Compound & Symmetry & System & Functional & Remark & Result \\
\hline
intermetallic Hf$_{2}$ZrScNb$_{4}$ & Cm, #8 & - & TM & - & density of states within about 0.4 eV of the Fermi level 1.375 states/eV per atom \\
Hf2ZrIr6Pt3 & C2/m & - & GGA-PBEsol & - & density of states within about 0.4 eV of the Fermi level 0.512 states/eV per atom \\
intermetallic Zr$_{4}$MoIr$_{3}$ & I4/mmm, #139 & $\mathrm{Ru_{Ir}}$ (site 2 of 2), 1 in 12 & GGA-PBEsol & - & density of states within about 0.4 eV of the Fermi level 0.476 states/eV per atom \\
Zr6RhSn & Pm-3 & Pt substituting for Rh, 1 in 4 & r²SCAN+SOC & - & density of states within about 0.4 eV of the Fermi level 1.043 states/eV per atom \\
Ba$_{3}$CaSn$_{2}$O$_{9}$ (barium calcium tin oxide) & P-3m1, #164 & - & vdW-DF2 & - & density of states within about 0.4 eV of the Fermi level 0.902 states/eV per atom \\
intermetallic Zr$_{4}$ZnGa & I422, #97 & - & DFT-LDA & - & density of states within about 0.4 eV of the Fermi level 1.031 states/eV per atom \\
ScHfSb (scandium hafnium antimonide) & P4/nmm, #129 & - & HSE & - & density of states within about 0.4 eV of the Fermi level 0.603 states/eV per atom \\
MgZrNi2 & P4/mmm & P4/mmm order with 67% unlike pairs & GGA-PBEsol & - & density of states within about 0.4 eV of the Fermi level 0.731 states/eV per atom \\
ordered ZrTe$_{0.75}$S$_{0.25}$ & Pm, #6 & - & GGA-PBEsol & - & density of states within about 0.4 eV of the Fermi level 0.469 states/eV per atom; shear modulus (Hill average) 41.60 GPa; Young's modulus (Hill average) 109.4 GPa; highest zone-centre vibration of the computed cell 280.2 cm⁻¹; Poisson's ratio (Hill average) 0.315; longitudinal speed of sound in a polycrystal 4.599 km/s \\
intermetallic Ta$_{9}$Sn$_{2}$Pb & C2/m, #12 & -3.6% biaxial strain in the (100) plane, other dimensions held & GGA-PBEsol & - & density of states within about 0.4 eV of the Fermi level 0.634 states/eV per atom; energy relative to the unstrained cell 73.16 meV/atom; mean in-plane stress, positive in tension -19.39 GPa \\
La$_{2}$Pd$_{4}$As$_{3}$Te & P-4m2, #115 & $\mathrm{As_{Pd}}^{0}$ (site 3 of 3), 30-atom cell & vdW-DF3-opt1 & - & density of states within about 0.4 eV of the Fermi level 0.460 states/eV per atom \\
La$_{4}$FeCuCo$_{2}$Ge$_{8}$ & Cm, #8 & -4.5% biaxial strain in the (001) plane, other dimensions held & r²SCAN & - & density of states within about 0.4 eV of the Fermi level 0.467 states/eV per atom; energy relative to the unstrained cell 60.25 meV/atom; mean in-plane stress, positive in tension -12.31 GPa \\
Pb4GeSi7 & P3m1 & at 2 GPa & TASK & doubtful: the cell's symmetry or starting geometry may have kept it from a lower structure & density of states within about 0.4 eV of the Fermi level 0.364 states/eV per atom \\
La$_{3}$Bi$_{6}$SbAs$_{2}$ & C2/m, #12 & +0.5% biaxial strain in the (010) plane & DFT-LDA & - & density of states within about 0.4 eV of the Fermi level 0.562 states/eV per atom \\
intermetallic Pd$_{2}$Cu$_{5}$ & C2/c, #15 & - & r²SCAN & - & density of states within about 0.4 eV of the Fermi level 0.303 states/eV per atom \\
WTi2VO8 & Cmmm & N substituting for O (next to 2 Ti and 1 V), 1 in 16 & HSE & not the ground state & density of states within about 0.4 eV of the Fermi level 0.146 states/eV per atom; spin polarisation near the Fermi level 62.25 %; net spin moment of the cell 5 μB; largest spin moment on one atom 1.761 μB \\